{"compound": "hexagonal CrRh₂", "space_group": "P6₃/mmc, no. 194", "method": "LDA", "cell volume [Å³]": 75.21, "number of atoms in the cell": 6}
{"compound": "corundum-type Mg4Ta2O9", "space_group": "P-3c1", "method": "revPBE", "unit-cell volume (Z = 2) [Å³]": 340.2}
{"compound": "Cs2KSbI6", "space_group": "Fm-3m", "method": "PBEsol", "cell volume [Å³]": 1959, "number of atoms in the cell": 40}
{"compound": "hexagonal Ti₆IrGa₂", "space_group": "P6̄2m, no. 189", "method": "PBEsol", "unit cell volume [Å³]": 143.9, "number of formula units Z": 1, "volume per atom [Å³]": 15.99}
{"compound": "orthorhombic WMoPt₂", "space_group": "Pmm2, no. 25", "method": "TM", "unit cell volume [Å³]": 60.30, "number of formula units Z": 1}
{"compound": "monoclinic CsAg₃Se₂", "space_group": "C2/m, no. 12", "method": "r2SCAN", "unit cell volume [Å³]": 634.8, "number of atoms in the cell": 24}
{"compound": "monoclinic RbAg₂AuS₂", "space_group": "C2/c, no. 15", "method": "MACE-MPA-0 (machine-learned potential)", "volume of the conventional unit cell (Z = 4) [Å³]": 742.6}
{"compound": "cubic Cs₂LiLuCl₆", "space_group": "Fm3̄m, no. 225", "method": "r2SCAN", "volume of the conventional unit cell (40 atoms) [Å³]": 1130}
{"compound": "orthorhombic In₃BN₂As₂", "space_group": "Pmm2, no. 25", "method": "OFR2", "cell volume (Z = 1) [Å³]": 141.9}
{"compound": "orthorhombic Fe₃Al₂Si₄", "space_group": "Cmcm, no. 63", "method": "BLYP", "conventional cell volume [Å³]": 468.4, "number of atoms in the cell": 36}
{"compound": "Cs2Rb2MgCd3P4", "space_group": "Fmm2", "method": "PBEsol", "volume of the conventional unit cell [Å³]": 1327, "number of atoms in the cell": 48, "volume per atom [Å³]": 27.64}
{"compound": "monoclinic Rb₃K₂ReO₆", "space_group": "C2/m, no. 12", "method": "r2SCAN", "unit cell volume [Å³]": 425.3, "number of formula units Z": 2, "volume per atom [Å³]": 17.72}